Calculated properties

With r2SCAN+U, we obtain for CoO$_4$SrY (Aem2) a density of 5.96 g/cm³.
Calculations on AgFeO(SeO3) (P212121) with r2SCAN+U+rVV10 yield a density of 5.64 g/cm³ and an energy above competing phases of 73 meV/atom.
Calculations on LaHfSbO5 (P-4) with r2SCAN+rVV10 yield a density of 7.48 g/cm³, an energy above competing phases of 54 meV/atom and a cohesive energy of 6.59 eV/atom.
Calculations on NiO$_4$Si (C2/m) with r2SCAN+U yield a density of 3.95 g/cm³ and an energy above competing phases of 72 meV/atom.
Calculations on amorphous Ge41As20Te31Se8 with r2SCAN+rVV10 (remark: a learned potential made the glass) yield a density of 5.20 g/cm³.
Calculations on TiFeSb (F-43m) with r2SCAN yield a density of 6.94 g/cm³, an energy above competing phases of 22 meV/atom, a cohesive energy of 4.32 eV/atom and a states at Fermi level of 0.40 per eV per atom.
Calculations on amorphous GeSbTeS (atomic ratio Ge:Sb:Te:S = 5:18:19:58) with r2SCAN+rVV10 (remark: a learned potential made the glass) yield a density of 3.95 g/cm³.
With r2SCAN, we obtain for ReN (Pm-3m) a density of 15.14 g/cm³, a cohesive energy of 6.21 eV/atom and a states at Fermi level of 0.51 per eV per atom.